[r²SCAN] AlTa3 [#223]: bulk modulus B = 186 GPa
[r²SCAN] As3GeS2Sc6 [#12]: bulk modulus B = 92 GPa
[PET-MAD-S 1.6 (machine-learned potential)] GaIn3S8Sr2 [#16]: bulk modulus B = 36 GPa
[r²SCAN] NaTh2AgSb2O2 [P-4m2]: bulk modulus B = 85 GPa
[r²SCAN] BaGe2Mg5 [#71]: bulk modulus B = 44 GPa
[SevenNet-0 (machine-learned potential)] Bi3BrO4 [#123]: bulk modulus B = 52 GPa
[r2SCAN+rVV10] Cu2GeHgSe3Te [#8]: bulk modulus B = 63 GPa
[r²SCAN] Ag5In2Cl12 [C2/m]: bulk modulus B = 27 GPa